Calculated properties

[PET-OMat-S (machine-learned potential)] MgAg3 (space group P63/mmc): cell volume (8 atoms) = 143.8 Å³, volume per atom = 17.97 Å³
[optB88-vdW] Ba2TiSnO6 (space group P4/mmm): conventional cell volume = 136.4 Å³, number of atoms in the cell = 10, volume per atom = 13.64 Å³
[GFN1-xTB (tight binding)] gallium arsenide: volume of the unit cell = 192.7 Å³, number of atoms in the cell = 8, volume per atom = 24.09 Å³
[r2SCAN] ScAgSTe (space group Pmm2): unit-cell volume (4 atoms) = 93.83 Å³, volume per atom = 23.46 Å³
[r2SCAN] MgZr4C2Bi (space group P-6m2): conventional cell volume (Z = 1) = 152.2 Å³
[r2SCAN] Sc2Pt3Si2 (space group Pbam): unit cell volume = 224.4 Å³, number of atoms in the cell = 14
[r2SCAN] Ti2Fe2Ir2ZnSi (space group P4mm): unit cell volume = 101.7 Å³, number of formula units Z = 1
[PET-OMat-S (machine-learned potential)] Hf4Zr2TiCrN4 (space group Imm2): volume of the unit cell = 349.5 Å³, number of formula units Z = 2, volume per atom = 14.56 Å³
[r2SCAN] SrAgAs (space group P63/mmc): cell volume (Z = 2) = 149.3 Å³
[r2SCAN] Mg5Au6Ge (space group Cmmm): unit cell volume (24 atoms) = 421.2 Å³
[r²SCAN+D3(BJ)] Hf2NbSe2Te4 (space group P3m1): unit cell volume = 246.4 Å³, number of atoms in the cell = 9
[PET-OMAD-S (machine-learned potential)] Cd5ZnSeS3Te2 (space group Cm): unit cell volume (24 atoms) = 653.9 Å³
[PBEsol] RuIrNi2Al4 (space group Pmm2): unit cell volume (Z = 1) = 100.6 Å³, volume per atom = 12.58 Å³
[r²SCAN+rVV10] CsLaHgTe3 (space group Cmcm): unit cell volume = 933.4 Å³, number of atoms in the cell = 24
[PBEsol] Zr2MoAu (space group P4/mmm): cell volume (4 atoms) = 74.50 Å³, volume per atom = 18.63 Å³
[r²SCAN+D3(BJ)] InScGaB2N5 (space group Cm): cell volume (20 atoms) = 198.4 Å³
[PBE] NiPd (space group R-3m): volume of the conventional unit cell (hexagonal axes) = 80.28 Å³, number of formula units Z = 3
[LDA] ScGa2AlN4 (space group P-42m): volume of the unit cell (8 atoms) = 93.84 Å³
[PBEsol] ordered Cs1.5Li1.5Bi (space group R-3m): volume of the unit cell (hexagonal axes, 24 atoms) = 954.6 Å³
[MS2] CdAlSbSe (space group R3m): unit-cell volume (hexagonal axes, Z = 3) = 344.4 Å³
[PBEsol] Al4AsSb3 (space group I-42m): volume of the conventional unit cell = 439.2 Å³, number of formula units Z = 2
[HSE06+D3(BJ)] C2N2Te3 (space group Pnma): conventional cell volume (28 atoms) = 678.4 Å³, volume per atom = 24.23 Å³
[r2SCAN] Ba3GeTeS4 (space group R3m): cell volume (hexagonal axes) = 868.9 Å³, number of atoms in the cell = 27, volume per atom = 32.18 Å³
[r2SCAN] HfTaNb4 (space group P-3m1): cell volume (6 atoms) = 111.8 Å³